DFT results

delafossite AgRhO2 (space group R-3m), temperature: 300 | r²SCAN | Γ_4ph/Γ_total of heat-carrying phonons at 300 K (r2SCAN, BTE): 16 % | MFP below which phonons contribute 50% of κ_lat at 300 K (r²SCAN, BTE): 90.2 nm
Hf2N2Se (space group P6_3/mmc), temperature: 300 | r2SCAN+rVV10 | Γ_4ph/Γ_total of heat-carrying phonons at 300 K (r2SCAN, BTE): 5 % | MFP below which phonons contribute 50% of κ_lat at 300 K (r²SCAN, BTE): 41.7 nm